Al1 Mg1 Pt2 Sr2 (space group Ibam, no. 72) by DFT-r2SCAN => bulk elastic modulus 52 GPa
YScB4 (space group P6/mmm) by DFT-r2SCAN => bulk elastic modulus 180 GPa
niggliite (PtSn) by DFT-r2SCAN => bulk elastic modulus 146 GPa
Ga1 S4 Y5 (space group Cmcm, no. 63) by r²SCAN+rVV10 => bulk elastic modulus 96 GPa